In experiments on In2O3 (cubic, Ia-3), the cohesive energy is 2152 kJ/mol, or 4.461 eV per atom (atomization energy at 0 K). In experiments on In2O3 (phase not stated), the density is 7.179 g/cm³ (cubic). DFT (r2SCAN) predicts that In2O3 (indium sesquioxide) (space group C2/m) (NSP calculation) has a theoretical density of 6.98 g/cm³ and a cohesive energy E_c of 4.41 eV/atom.
DFT (r2SCAN) predicts that W2Ge (space group P21/m) has a theoretical density of 13.22 g/cm³, an E_compound − E_competing phases of 96 meV/atom, a cohesive energy E_c of 6.51 eV/atom and a Fermi-level density of states of 0.30 per eV per atom.
r²SCAN+rVV10 predicts that Cr2Mg2S5 (space group Cmc21) has a theoretical density of 3.17 g/cm³, an E_compound − E_competing phases of 23 meV/atom and a cohesive energy E_c of 4.27 eV/atom.
DFT (r2SCAN) gives AgPN2 (space group I-42d) a theoretical density of 6.306 g/cm³, a ⟨d_NN⟩ of 1.828 Å, a lattice parameter along the a axis of 4.862 Å, a cell length c of 7.434 Å and an average of the 4 shortest interatomic distances from the Ag site of 2.397 Å.
DFT (r2SCAN) predicts that Sc2Ir2B (space group Pnma) has a theoretical density of 10.76 g/cm³, an E_compound − E_competing phases of 186 meV/atom, a cohesive energy E_c of 6.54 eV/atom and a Fermi-level density of states of 0.14 per eV per atom.
r²SCAN+rVV10 predicts that amorphous Sn47Zn30Zr23 oxide (remark: a learned potential made the glass) has a mass per unit volume of 6.10 g/cm³.
r²SCAN+U predicts that CrNbWO6 (space group P42nm) has a theoretical density of 7.16 g/cm³.
DFT (r2SCAN) predicts that VW3 (space group Fm-3m) has a theoretical density of 16.44 g/cm³, an E_compound − E_competing phases of -2 meV/atom, a cohesive energy E_c of 7.24 eV/atom and a Fermi-level density of states of 0.39 per eV per atom.